Computed values

When dizirconium carbide in P-3m1, no. 164 is calculated with r²SCAN, the density is 6.164 g/cm³, the nearest-neighbor distance averaged over all atoms is 2.303 Å, the a-axis length is 3.331 Å, the length of lattice vector c is 5.452 Å and the mean interatomic distance between zirconium and its 3 nearest neighbouring atoms is 2.303 Å. When Hf0.65Mg0.27Sr0.08O1.51N0.1 glass is calculated with r2SCAN+rVV10 (remark: a learned potential made the glass), the density is 7.71 g/cm³. We ran r²SCAN on the Sr-Ca-Rh compound SrCa4Rh in Immm, no. 71 (remark: elastically unstable) and found that its density is 2.55 g/cm³. We ran r2SCAN+rVV10 on amorphous Al0.35Hf0.24Si0.24Zr0.17O1.589N0.157 (remark: a learned potential made the glass) and found that its density is 5.17 g/cm³. When amorphous 72.6HfO2-14Ta2O5-13.4Al2O3 (mol%) is calculated with r2SCAN+rVV10 (remark: a learned potential made the glass), the density is 8.151 g/cm³, the E is 133.542 GPa, the average cation coordination is 5.975, the average bond distance is 2.035 Å and the formation energy relative to the pure elements is -3.466 eV atom⁻¹. When the Ni-Rh-In compound Ni2RhIn in F-43m, no. 216 is calculated with r²SCAN, the density is 10.12 g/cm³, the E_hull (compound itself excluded from the hull) is 194 meV atom⁻¹, the cohesive energy Ec is 4.35 eV atom⁻¹ and the density of states at the Fermi level is 0.76 per eV per atom. When RbNaMgBr3Cl in Pmc21, no. 26 is calculated with r²SCAN, the density is 3.42 g/cm³, the E_hull (compound itself excluded from the hull) is 29 meV atom⁻¹ and the cohesive energy Ec is 3.16 eV atom⁻¹. We ran r²SCAN on zirconium telluride (Zr3Te) in P4/mmm, no. 123 and found that its density is 6.538 g/cm³, its nearest-neighbor distance averaged over all atoms is 2.934 Å, its a-axis length is 4.149 Å, its length of lattice vector c is 5.921 Å and its ⟨dNN⟩ (Zr site, 6-fold coordination) is 2.943 Å. When magnesium hafnium indium carbide (MgHf4InC2) in P-6m2, no. 187 is calculated with r²SCAN, the density is 10.21 g/cm³, the nearest-neighbor distance averaged over all atoms is 2.495 Å, the a-axis length is 3.292 Å, the length of lattice vector c is 15.21 Å and the ⟨dNN⟩ (Hf site, 3-fold coordination) is 2.261 Å. When amorphous Si28Te72 is calculated with r2SCAN+rVV10 (remark: a learned potential made the glass), the density is 4.546 g/cm³, the E is 15.342 GPa, the ⟨CN⟩ is 2.570, the average bond distance is 2.570 Å and the formation energy relative to the pure elements is 0.023 eV atom⁻¹. We ran r²SCAN on MnP-type zirconium monotelluride and found that its density is 7.33 g/cm³, its E_hull (compound itself excluded from the hull) is 25 meV atom⁻¹, its cohesive energy Ec is 4.99 eV atom⁻¹ and its density of states at the Fermi level is 0.37 per eV per atom. When holmium gallium aluminum silicide (Ho4Ga2AlSi2) in C2/m, no. 12 is calculated with r²SCAN, the density is 7.63 g/cm³, the E_hull (compound itself excluded from the hull) is 35 meV atom⁻¹ and the density of states at the Fermi level is 0.48 per eV per atom. We ran r2SCAN+rVV10 on amorphous 54ZrO2-22.6La2O3-18.2Al2O3-5.1Nb2O5 (mol%) (remark: a learned potential made the glass) and found that its density is 5.26 g/cm³. When amorphous Al63P30Si7 oxide is calculated with r2SCAN+rVV10 (remark: a learned potential made the glass), the density is 2.868 g/cm³, the E is 113.032 GPa, the average cation coordination is 4.393, the average bond distance is 1.722 Å and the formation energy relative to the pure elements is -2.933 eV atom⁻¹. When the Ba-Pd compound BaPd5 in P6/mmm, no. 191 is calculated with r²SCAN, the density is 9.57 g/cm³, the E_hull (compound itself excluded from the hull) is -16 meV atom⁻¹, the cohesive energy Ec is 4.11 eV atom⁻¹ and the density of states at the Fermi level is 0.91 per eV per atom. When it is measured, the density is 9.66 g/cm³ (CaCu5 type, X-ray density, X-ray powder diffraction). We ran r²SCAN on ordered In0.5Al0.5N in Pmm2, no. 25 and found that its density is 5.510 g/cm³, its nearest-neighbor distance averaged over all atoms is 1.992 Å, its a-axis length is 3.298 Å, its b is 3.298 Å, its length of lattice vector c is 14.11 Å and its ⟨dNN⟩ (N site, 4-fold coordination) is 2.031 Å.